DFT results

Compound  Space group  Functional  Result
Ca5Ir2Zn5  C2/m  r2SCAN  ⟨V_Bader⟩(Ca) 15.2 Å^3; ⟨V_Bader⟩(Ir) 31.4 Å^3; ⟨V_Bader⟩(Zn) 28.3 Å^3
CHN5O2  P21, #4  r2SCAN+rVV10  ⟨V_Bader⟩(C) 5.7 Å^3; ⟨V_Bader⟩(H) 2.2 Å^3; ⟨V_Bader⟩(O) 15.4 Å^3; ⟨V_Bader⟩(N) 11.4 Å^3
Sn6Zn3La2  Cmcm, #63  r2SCAN  ⟨V_Bader⟩(La) 24.0 Å^3; ⟨V_Bader⟩(Zn) 18.0 Å^3; ⟨V_Bader⟩(Sn) 29.0 Å^3
FrCrP2S7  C2  r2SCAN+rVV10  ⟨V_Bader⟩(Fr) 41.5 Å^3; ⟨V_Bader⟩(Cr) 9.8 Å^3; ⟨V_Bader⟩(P) 10.1 Å^3; ⟨V_Bader⟩(S) 29.4 Å^3
RhCu5Br12  C2/m, #12  r2SCAN+U+rVV10  ⟨V_Bader⟩(Cu) 12.2 Å^3; ⟨V_Bader⟩(Rh) 14.4 Å^3; ⟨V_Bader⟩(Br) 30.3 Å^3
Ca3SbP  Pmmn, #59  r2SCAN+rVV10  ⟨V_Bader⟩(Ca) 15.6 Å^3; ⟨V_Bader⟩(Sb) 55.5 Å^3; ⟨V_Bader⟩(P) 40.7 Å^3
La4GeS3  R-3m, #166  r2SCAN+rVV10  ⟨V_Bader⟩(La) 23.1 Å^3; ⟨V_Bader⟩(Ge) 34.2 Å^3; ⟨V_Bader⟩(S) 29.2 Å^3
Ca(IO3)2·H2O  P21/c  r2SCAN  ⟨V_Bader⟩(Ca) 11.8 Å^3; ⟨V_Bader⟩(H) 2.0 Å^3; ⟨V_Bader⟩(I) 17.0 Å^3; ⟨V_Bader⟩(O) 15.6 Å^3
Sr2TeS  P4/mmm, #123  r2SCAN+rVV10  ⟨V_Bader⟩(Sr) 20.0 Å^3; ⟨V_Bader⟩(Te) 48.5 Å^3; ⟨V_Bader⟩(S) 41.2 Å^3
Ni2SbSe2  P63/mmc  r2SCAN+rVV10  ⟨V_Bader⟩(Ni) 11.8 Å^3; ⟨V_Bader⟩(Sb) 19.0 Å^3; ⟨V_Bader⟩(Se) 23.8 Å^3
Y8C3Se3S  R-3m, #166  r2SCAN  ⟨V_Bader⟩(Y) 16.5 Å^3; ⟨V_Bader⟩(C) 23.7 Å^3; ⟨V_Bader⟩(Se) 31.0 Å^3; ⟨V_Bader⟩(S) 25.6 Å^3